Calculated properties

AlB2-type VB2 by r2SCAN, Reuss's bound at 300 K => Reuss bulk modulus at 300 K by r2SCAN 279.8 GPa [measured: bulk modulus 322 GPa]